DFT results

[r²SCAN+rVV10] HgBi2 in #164: minimum plasma energy ħω_p over all directions = 4.44 eV, ωp (maximum over directions) = 5.19 eV, plasma energy along the a direction = 4.44 eV, ωp,b = 4.44 eV, c-axis plasma energy ħω_p = 5.19 eV, rms Fermi velocity = 9.97 10⁵ m/s